First-principles data

rock-salt LaS in Fm-3m was studied in WC, where its volume of the unit cell equals 196.5 Å³ and its number of formula units Z equals 4.
Within optB88-vdW, monoclinic ordered Ge0.25Si0.75O2 in P2/m is found to have a volume of the unit cell (12 atoms) of 101.3 Å³.
rhombohedral Sn2SrP2 in R-3m was studied in r2SCAN+rVV10, where its volume of the unit cell (hexagonal axes) equals 386.1 Å³, its number of formula units Z equals 3 and its volume per atom equals 25.74 Å³.
orthorhombic V2MgO5 in Cmcm was studied in CHGNet 0.3.0 (machine-learned potential), where its volume of the unit cell (32 atoms) equals 425.3 Å³.
Within DFT-PBEsol, tetragonal Ru3HfSc2 in P4/mmm is found to have a volume of the unit cell of 96.53 Å³ and a number of formula units Z of 1.
Within DFT-PBEsol, triclinic MgAs4O8 in P-1 (remark: doubtful: two programs disagree under PBEsol) is found to have a volume of the unit cell of 185.1 Å³ and a number of atoms in the cell of 13.
Within optB88-vdW, AgLi in I41/amd is found to have a volume of the unit cell (Z = 4) of 129.2 Å³.
monoclinic ordered InGaTe0.5Se2.5 in Cm was studied in rVV10, where its volume of the unit cell (20 atoms) equals 559.0 Å³ and its volume per atom equals 27.95 Å³.
Within DFT-PBEsol, orthorhombic NiRuSi in Pnma is found to have a volume of the unit cell (12 atoms) of 141.1 Å³ and a volume per atom of 11.76 Å³.
Within SevenNet-l3i5 (machine-learned potential), orthorhombic Hf2LaKO6 in Pmm2 is found to have a volume of the unit cell (10 atoms) of 141.4 Å³.
hexagonal BeLiP in P6_3mc was studied in HSE06+D3, where its volume of the unit cell (Z = 2) equals 66.72 Å³.
trigonal ordered Cd0.5Zn0.5S in P3m1 was studied in DFT-PBE, where its volume of the unit cell equals 92.06 Å³, its number of atoms in the cell equals 4 and its volume per atom equals 23.02 Å³.
tetragonal RbCs2H3 in I4/mmm was studied in r2SCAN+rVV10, where its volume of the unit cell (Z = 2) equals 354.4 Å³.
hexagonal CuPt3Y2 in P6_3/mmc was studied in DFT-r2SCAN, where its volume of the unit cell equals 216.7 Å³ and its number of formula units Z equals 2.
rhombohedral Al5Ga2P4Sb3 in R3m was studied in r2SCAN+rVV10, where its volume of the unit cell (hexagonal axes, Z = 3) equals 1000 Å³.
rhombohedral AlIn4N5 in R3m was studied in DFT-r2SCAN, where its volume of the unit cell (hexagonal axes) equals 436.3 Å³ and its number of formula units Z equals 3.
Within DFT-r2SCAN, cubic BeRh2Ti in Fm-3m is found to have a volume of the unit cell of 203.4 Å³ and a number of formula units Z of 4.
Within AM05, monoclinic gallium(III) sulfide in Cc is found to have a volume of the unit cell of 439.8 Å³, a number of atoms in the cell of 20 and a volume per atom of 21.99 Å³.
Within r2SCAN+D3(BJ), Pt5PdS12 in C2/m is found to have a volume of the unit cell of 686.9 Å³ and a number of formula units Z of 2.
body-centered cubic sodium was studied in AM05, where its volume of the unit cell (2 atoms) equals 73.35 Å³.
tetragonal VMn4Cu3Te8 in P-42m was studied in r2SCAN+rVV10, where its volume of the unit cell equals 422.4 Å³ and its number of formula units Z equals 1.
tetragonal ZnTi5Sb2 in I4/mcm was studied in DFT-PBEsol, where its volume of the unit cell equals 547.3 Å³ and its number of atoms in the cell equals 32.
Within PET-MAD-S 1.6 (machine-learned potential), InSe in I4/mcm is found to have a volume of the unit cell of 451.3 Å³ and a number of atoms in the cell of 16.
Within DFT-r2SCAN, trigonal Cu2SnBaP2 in P-3m1 is found to have a volume of the unit cell (Z = 1) of 125.5 Å³ and a volume per atom of 20.92 Å³.
tetragonal Hf4MgN5 in I4/m was studied in DFT-r2SCAN, where its volume of the unit cell (Z = 2) equals 226.8 Å³.
orthorhombic Bi2Y in Cmce was studied in SevenNet-0 (machine-learned potential), where its volume of the unit cell equals 736.8 Å³ and its number of atoms in the cell equals 24.
orthorhombic ordered Si0.5Ge0.5 in Iba2 was studied in GFN1-xTB (tight binding), where its volume of the unit cell equals 340.6 Å³ and its number of atoms in the cell equals 16.
Within DFT-PBEsol, orthorhombic Al6TaTi in Cmmm is found to have a volume of the unit cell (Z = 2) of 249.5 Å³ and a volume per atom of 15.59 Å³.
Within MACE-MPA-0 (machine-learned potential), monoclinic Fe2BaP2Br2 in C2/m is found to have a volume of the unit cell of 326.6 Å³ and a number of atoms in the cell of 14.
orthorhombic VTa2 in Fmmm was studied in MACE-MPA-0 (machine-learned potential), where its volume of the unit cell equals 201.0 Å³ and its number of formula units Z equals 4.
cubic SnAg2Y in Fm-3m was studied in DFT-PBEsol, where its volume of the unit cell equals 329.6 Å³ and its number of formula units Z equals 4.
cubic ordered Si0.625Ge0.375 in P-43m was studied in MACE-MPA-0 (machine-learned potential), where its volume of the unit cell (8 atoms) equals 171.0 Å³.